1. CuAl4 (C2/m, #12): SCAN (remark: doubtful: it includes the strain energy of another functional's geometry) energy of formation -0.07 eV per atom
2. Pd8Zn2P (C2/m, #12): DFT (r2SCAN) energy of formation -0.41 eV per atom